{"compound": "CdS4Sb2", "space_group": "C2/m", "method": "r²SCAN+rVV10", "hole mass (along c) [m_e]": 0.57, "hole mass (along b) [m_e]": 1.7, "hole mass (normal to the bc plane) [m_e]": 4.3}
{"compound": "O8Ta2Te", "space_group": "C2/m", "method": "r2SCAN", "hole mass (at 2° from a) [m_e]": 2.2, "hole mass (along b) [m_e]": 5.3, "hole mass (at 2° from the normal to the ab plane) [m_e]": 31}
{"compound": "RbS2SeTi", "space_group": "P-1", "method": "r²SCAN+rVV10", "hole mass (at 18° from the normal to the ab plane) [m_e]": 0.58, "hole mass (at 4° from b) [m_e]": 1.4, "hole mass (at 22° from [10−1]) [m_e]": 49}
{"compound": "F8HgNa2Pd", "space_group": "P2/m", "method": "r2SCAN", "hole mass (along b) [m_e]": 1.4, "hole mass (along [101]) [m_e]": 2.5, "hole mass (along [10−1]) [m_e]": 11}
{"compound": "Cl10MgO6P4", "space_group": "P-1", "method": "r²SCAN+rVV10", "hole mass (at 17° from the normal to the bc plane) [m_e]": 40}
{"compound": "CaCl2H2O2Sr", "space_group": "P3m1", "method": "r2SCAN", "hole mass (in the ab plane) [m_e]": 6.9, "hole mass (along c) [m_e]": 5.3}
{"compound": "Al2Se5", "space_group": "C2/m", "method": "r²SCAN+rVV10", "hole mass (along b) [m_e]": 0.58, "hole mass (at 5° from the normal to the ab plane) [m_e]": 0.84, "hole mass (at 5° from a) [m_e]": 2.0}
{"compound": "ClFr3H2", "space_group": "P-3m1", "method": "r²SCAN+rVV10", "hole mass (in the ab plane) [m_e]": 1.3, "hole mass (along c) [m_e]": 4.7}
{"compound": "ORb2S3U", "space_group": "Immm", "method": "r²SCAN+rVV10", "hole mass (along b) [m_e]": 0.47, "hole mass (along a) [m_e]": 11, "hole mass (along c) [m_e]": 36}
{"compound": "Mn6O11Sr", "space_group": "Cmc21", "method": "r²SCAN+U", "hole mass (along b) [m_e]": 2.8, "hole mass (along a) [m_e]": 3.6}
{"compound": "KPbHF6", "space_group": "P1", "method": "r2SCAN", "hole mass (at 8° from [110]) [m_e]": 8.8, "hole mass (at 7° from [1−10]) [m_e]": 23, "hole mass (at 9° from the normal to the ab plane) [m_e]": 38}
{"compound": "CdCeO8P2", "space_group": "I-4m2", "method": "r2SCAN", "hole mass (in the ab plane) [m_e]": 3.0, "hole mass (along c) [m_e]": 6.9}
{"compound": "KNaCeF6", "space_group": "P-3", "method": "r2SCAN", "hole mass (in the ab plane) [m_e]": 13, "hole mass (along c) [m_e]": 16}
{"compound": "Cl6RbSrV", "space_group": "P312", "method": "r²SCAN+U+rVV10", "hole mass (in the ab plane) [m_e]": 14, "hole mass (along c) [m_e]": 13}
{"compound": "C6H6CdN8O4", "space_group": "C2/c", "method": "r²SCAN+rVV10", "hole mass (at 10° from c) [m_e]": 6.4, "hole mass (at 10° from the normal to the bc plane) [m_e]": 40}
{"compound": "As2InLiRb2", "space_group": "Ibam", "method": "r²SCAN+rVV10", "hole mass (along a) [m_e]": 0.45, "hole mass (along c) [m_e]": 0.71, "hole mass (along b) [m_e]": 5.1}
{"compound": "FeIrO6Y", "space_group": "P-31c", "method": "r²SCAN+U", "hole mass (in the ab plane) [m_e]": 3.1, "hole mass (along c) [m_e]": 3.2}
{"compound": "Cu2GdLa3O8", "space_group": "P4mm", "method": "r2SCAN", "hole mass (in the ab plane) [m_e]": 0.35}
{"compound": "Br8CuKY2", "space_group": "P-1", "method": "r²SCAN+rVV10", "hole mass (at 20° from the normal to the ac plane) [m_e]": 4.4, "hole mass (at 19° from a) [m_e]": 32}
{"compound": "AmBa2O6Pb", "space_group": "P-1", "method": "r2SCAN", "hole mass (at 3° from the normal to the ab plane) [m_e]": 0.46, "hole mass (at 4° from a) [m_e]": 4.8, "hole mass (at 5° from b) [m_e]": 4.8}
{"compound": "zinc tantalate", "space_group": "C2/m", "method": "r2SCAN", "hole mass (at 2° from c) [m_e]": 1.1, "hole mass (along b) [m_e]": 3.0, "hole mass (at 2° from the normal to the bc plane) [m_e]": 4.7}
{"compound": "AmNaO4P", "space_group": "P3m1", "method": "r2SCAN", "hole mass (in the ab plane) [m_e]": 33}
{"compound": "C6H8Cl2CuN4", "space_group": "P-1", "method": "r²SCAN+rVV10", "hole mass (along a) [m_e]": 1.0}
{"compound": "Cu2F2SeSr2Te", "space_group": "P4mm", "method": "r2SCAN", "hole mass (in the ab plane) [m_e]": 0.54}
{"compound": "Br2F4HgRu", "space_group": "C2/m", "method": "r²SCAN+rVV10", "hole mass (at 8° from a) [m_e]": 7.1, "hole mass (along b) [m_e]": 7.4}
{"compound": "C15H9N", "space_group": "Fdd2", "method": "r²SCAN+rVV10", "hole mass (along c) [m_e]": 0.43, "hole mass (along a) [m_e]": 1.5}
{"compound": "zinc nickel cyanide", "space_group": "P42/mcm", "method": "r2SCAN", "hole mass (in the ab plane) [m_e]": 34}
{"compound": "AgAsO6V", "space_group": "C2/c", "method": "r2SCAN", "hole mass (at 17° from [101]) [m_e]": 1.0, "hole mass (at 20° from [10−1]) [m_e]": 5.5, "hole mass (along b) [m_e]": 8.0}
{"compound": "CaLaGa3S7", "space_group": "P21", "method": "r2SCAN", "hole mass (along b) [m_e]": 0.93, "hole mass (at 9° from c) [m_e]": 1.2, "hole mass (at 9° from the normal to the bc plane) [m_e]": 2.2}
{"compound": "strontium plutonate", "space_group": "Imma", "method": "r2SCAN", "hole mass (along b) [m_e]": 1.7, "hole mass (along c) [m_e]": 49}
{"compound": "HoNa3Pm2Se6", "space_group": "C2/m", "method": "r²SCAN+rVV10", "hole mass (along a) [m_e]": 0.83, "hole mass (along b) [m_e]": 0.83, "hole mass (normal to the ab plane) [m_e]": 1.4}
{"compound": "BaFeN3", "space_group": "Pmc21", "method": "r2SCAN", "hole mass (along a) [m_e]": 1.3, "hole mass (along c) [m_e]": 1.5, "hole mass (along b) [m_e]": 28}